Calculated properties

Within r²SCAN, YPt₃O₆ (yttrium platinum oxide) (Cmmm) is found to have a total spin magnetic moment with spin-orbit coupling of 0.09 μB per formula unit.